Calculated properties

crystal, space group, system, theory, result
Ga4Mg7Ba3, C2/m, -, r2SCAN, Ba-5d N(EF) per eV per Ba atom 0.81; Ga-4s N(EF) per eV per Ga atom 0.030; Ga-4p N(EF) per eV per Ga atom 0.87
Sn3SeTe2, P-3m1, "(11-20) surface, 8.7 Å film", N12-SX, VBM depth below vacuum 4.63 eV